Simulation summary

Within MACE-MPA-0 (machine-learned potential), VNbN2 [P3m1] (remark: doubtful: it relaxed to a cell whose proportions differ from the given one's by over 8%) is found to have a volume of the conventional unit cell of 47.45 Å³ and a number of atoms in the cell of 4.
Within GFN1-xTB (tight binding), Mo3Se5S [Cm] (remark: doubtful: it relaxed to a cell whose proportions differ from the given one's by over 8%) is found to have a volume of the conventional unit cell of 354.3 Å³ and a number of formula units Z of 2.